DFT results

## Bi3InS6 in Cmc21
r2SCAN and r2SCAN+rVV10 results
remark: signs depend on the cell's orientation
lattice contribution to the linear electro-optic coefficient r42: -12.7 pm/V
lattice contribution to the linear electro-optic coefficient r51: -8.39 pm/V
lattice contribution to the linear electro-optic coefficient r33: 7.10 pm/V
lattice contribution to the linear electro-optic coefficient r13: -7.10 pm/V
lattice contribution to the linear electro-optic coefficient r23: -4.38 pm/V

## CaCu2SiS4 in I-42m
r2SCAN meta-GGA results
remark: signs depend on the cell's orientation
lattice contribution to the linear electro-optic coefficient r41: 1.31 pm/V
lattice contribution to the linear electro-optic coefficient r63: 0.40 pm/V

## LaWBO6 in P2_1
r2SCAN meta-GGA results
remark: signs depend on the cell's orientation
lattice contribution to the linear electro-optic coefficient r61: -2.95 pm/V
lattice contribution to the linear electro-optic coefficient r22: -2.43 pm/V
lattice contribution to the linear electro-optic coefficient r12: -0.63 pm/V
lattice contribution to the linear electro-optic coefficient r43: -0.38 pm/V
lattice contribution to the linear electro-optic coefficient r41: 0.36 pm/V
lattice contribution to the linear electro-optic coefficient r63: 0.35 pm/V

## Ca4Al6O12S in I-43m
r2SCAN meta-GGA results
remark: signs depend on the cell's orientation
lattice contribution to the linear electro-optic coefficient r41: 0.59 pm/V

## beta-barium metaphosphate
r2SCAN meta-GGA results
remark: signs depend on the cell's orientation
lattice contribution to the linear electro-optic coefficient r63: -0.10 pm/V
lattice contribution to the linear electro-optic coefficient r52: 0.12 pm/V
lattice contribution to the linear electro-optic coefficient r41: 0.07 pm/V

## ordered Mg0.8Hg0.2S in R3m
r2SCAN meta-GGA results
remark: signs depend on the cell's orientation
lattice contribution to the linear electro-optic coefficient r22: -2.75 pm/V
lattice contribution to the linear electro-optic coefficient r51: -1.35 pm/V
lattice contribution to the linear electro-optic coefficient r13: -0.89 pm/V
lattice contribution to the linear electro-optic coefficient r33: -0.58 pm/V

## Al2Se3 (aluminum selenide) in Cc
r2SCAN meta-GGA results
remark: signs depend on the cell's orientation
lattice contribution to the linear electro-optic coefficient r33: 0.46 pm/V
lattice contribution to the linear electro-optic coefficient r13: -0.86 pm/V
lattice contribution to the linear electro-optic coefficient r51: -0.09 pm/V
lattice contribution to the linear electro-optic coefficient r42: -0.20 pm/V
lattice contribution to the linear electro-optic coefficient r23: 0.05 pm/V
lattice contribution to the linear electro-optic coefficient r53: 0.22 pm/V

## Ag2GeS3 in Cc
r2SCAN meta-GGA results
remark: signs depend on the cell's orientation
lattice contribution to the linear electro-optic coefficient r11: 4.10 pm/V
lattice contribution to the linear electro-optic coefficient r62: -1.23 pm/V
lattice contribution to the linear electro-optic coefficient r21: -1.46 pm/V
lattice contribution to the linear electro-optic coefficient r42: 0.94 pm/V
lattice contribution to the linear electro-optic coefficient r23: 0.09 pm/V
lattice contribution to the linear electro-optic coefficient r51: 1.94 pm/V

## luzonite-type InGa3P4 in P-43m
r2SCAN meta-GGA results
remark: signs depend on the cell's orientation
lattice contribution to the linear electro-optic coefficient r41: 0.59 pm/V

## AgCuSc2O4 in P-6m2
r2SCAN meta-GGA results
remark: signs depend on the cell's orientation
lattice contribution to the linear electro-optic coefficient r22: 0.09 pm/V

## ordered BeGe0.5Si0.5P2 in I-4
r2SCAN meta-GGA results
remark: signs depend on the cell's orientation
lattice contribution to the linear electro-optic coefficient r63: 0.20 pm/V
lattice contribution to the linear electro-optic coefficient r41: 0.30 pm/V
lattice contribution to the linear electro-optic coefficient r51: -0.02 pm/V
lattice contribution to the linear electro-optic coefficient r13: -0.06 pm/V

## K3LiP2O7 in C222_1
r2SCAN meta-GGA results
remark: signs depend on the cell's orientation
lattice contribution to the linear electro-optic coefficient r41: 0.31 pm/V
lattice contribution to the linear electro-optic coefficient r52: -0.17 pm/V
lattice contribution to the linear electro-optic coefficient r63: 0.18 pm/V

## ordered ZnSn0.5Si0.5N2 in I-4
r2SCAN meta-GGA results
remark: signs depend on the cell's orientation
lattice contribution to the linear electro-optic coefficient r51: 0.11 pm/V
lattice contribution to the linear electro-optic coefficient r13: -0.01 pm/V
lattice contribution to the linear electro-optic coefficient r41: -0.28 pm/V
lattice contribution to the linear electro-optic coefficient r63: -0.34 pm/V

## BaCa(BO3)F (BCBF) in Cm
r2SCAN meta-GGA results
remark: signs depend on the cell's orientation
lattice contribution to the linear electro-optic coefficient r23: 2.14 pm/V
lattice contribution to the linear electro-optic coefficient r13: -0.93 pm/V
lattice contribution to the linear electro-optic coefficient r51: -0.73 pm/V
lattice contribution to the linear electro-optic coefficient r33: 0.68 pm/V
lattice contribution to the linear electro-optic coefficient r31: 0.50 pm/V
lattice contribution to the linear electro-optic coefficient r62: 0.49 pm/V

## YScGe2O7 in C2
r2SCAN meta-GGA results
remark: signs depend on the cell's orientation
lattice contribution to the linear electro-optic coefficient r43: -1.39 pm/V
lattice contribution to the linear electro-optic coefficient r32: -1.24 pm/V
lattice contribution to the linear electro-optic coefficient r61: 0.95 pm/V
lattice contribution to the linear electro-optic coefficient r52: 0.53 pm/V
lattice contribution to the linear electro-optic coefficient r22: -0.80 pm/V
lattice contribution to the linear electro-optic coefficient r63: 0.47 pm/V

## Sr5(BO3)3Br in C222_1
r2SCAN meta-GGA results
remark: signs depend on the cell's orientation
lattice contribution to the linear electro-optic coefficient r41: 0.01 pm/V
lattice contribution to the linear electro-optic coefficient r63: 0.10 pm/V
lattice contribution to the linear electro-optic coefficient r52: 0.19 pm/V

## BiZnO3 in R3
r2SCAN meta-GGA results
remark: signs depend on the cell's orientation
lattice contribution to the linear electro-optic coefficient r51: 2.51 pm/V
lattice contribution to the linear electro-optic coefficient r41: -3.64 pm/V
lattice contribution to the linear electro-optic coefficient r11: -1.71 pm/V
lattice contribution to the linear electro-optic coefficient r33: -3.71 pm/V
lattice contribution to the linear electro-optic coefficient r22: -0.02 pm/V
lattice contribution to the linear electro-optic coefficient r13: -1.25 pm/V

## CdZn4Se4S in Imm2
r2SCAN meta-GGA results
remark: signs depend on the cell's orientation
lattice contribution to the linear electro-optic coefficient r42: -0.45 pm/V
lattice contribution to the linear electro-optic coefficient r51: 0.40 pm/V
lattice contribution to the linear electro-optic coefficient r13: 0.33 pm/V
lattice contribution to the linear electro-optic coefficient r23: -0.37 pm/V
lattice contribution to the linear electro-optic coefficient r33: -0.01 pm/V

## Ca2InGaO5 in Cmc21
r2SCAN meta-GGA results
remark: signs depend on the cell's orientation
lattice contribution to the linear electro-optic coefficient r23: 1.07 pm/V
lattice contribution to the linear electro-optic coefficient r42: 1.05 pm/V
lattice contribution to the linear electro-optic coefficient r51: -0.40 pm/V
lattice contribution to the linear electro-optic coefficient r13: -0.32 pm/V
lattice contribution to the linear electro-optic coefficient r33: -0.23 pm/V

## InAlSe3 in Cmc2_1
r2SCAN and r2SCAN+rVV10 results
remark: signs depend on the cell's orientation
lattice contribution to the linear electro-optic coefficient r23: -2.30 pm/V
lattice contribution to the linear electro-optic coefficient r33: -0.50 pm/V
lattice contribution to the linear electro-optic coefficient r13: -0.64 pm/V
lattice contribution to the linear electro-optic coefficient r42: 0.07 pm/V
lattice contribution to the linear electro-optic coefficient r51: 0.69 pm/V

## CaGeSe2 in Pm
r2SCAN and r2SCAN+rVV10 results
remark: signs depend on the cell's orientation
lattice contribution to the linear electro-optic coefficient r62: -55.6 pm/V
lattice contribution to the linear electro-optic coefficient r33: 13.8 pm/V
lattice contribution to the linear electro-optic coefficient r11: -8.91 pm/V
lattice contribution to the linear electro-optic coefficient r21: -0.84 pm/V
lattice contribution to the linear electro-optic coefficient r31: 4.31 pm/V
lattice contribution to the linear electro-optic coefficient r13: -3.11 pm/V

## Bi2MgSnO6 in R3
r2SCAN meta-GGA results
remark: signs depend on the cell's orientation
lattice contribution to the linear electro-optic coefficient r51: 10.3 pm/V
lattice contribution to the linear electro-optic coefficient r13: 9.49 pm/V
lattice contribution to the linear electro-optic coefficient r33: 9.12 pm/V
lattice contribution to the linear electro-optic coefficient r22: 5.07 pm/V
lattice contribution to the linear electro-optic coefficient r11: 2.70 pm/V
lattice contribution to the linear electro-optic coefficient r41: 2.23 pm/V

## K6MgO4 in P63mc
r2SCAN meta-GGA results
remark: signs depend on the cell's orientation
lattice contribution to the linear electro-optic coefficient r33: 0.63 pm/V
lattice contribution to the linear electro-optic coefficient r13: 0.39 pm/V
lattice contribution to the linear electro-optic coefficient r51: -0.48 pm/V

## CdGa4As4Se in R3m
r2SCAN meta-GGA results
remark: signs depend on the cell's orientation
lattice contribution to the linear electro-optic coefficient r33: 1.29 pm/V
lattice contribution to the linear electro-optic coefficient r22: -1.03 pm/V
lattice contribution to the linear electro-optic coefficient r51: -0.48 pm/V
lattice contribution to the linear electro-optic coefficient r13: -0.53 pm/V